crystal & symmetry & functional & remark & net magnetic moment [μB/formula unit] \\
\hline
Ce3Ta2N6 & I4/mmm & r2SCAN & the magnetic order is undecided & 3.11 \\
cubic He2MnMoF6 & No. 225 & r2SCAN & - & 3.0 \\
Mg(OH)2 & Cmc21 & r2SCAN+U+rVV10 & - & 0.00 \\
rhombohedral Hf3Al4C6 & No. 166 & PBEsol & - & 0.00 \\